PET-MAD-S 1.6 (machine-learned potential) run on HfCaNa2Te4 (No. 10), 4 GPa finished: lowest optical phonon frequency at Γ (imaginary shown as negative) = 44.84 1/cm
hybrid DFT (HSE06) run on Ni7Ru (No. 225) finished: lowest optical phonon frequency at Γ (imaginary shown as negative) = 137.0 1/cm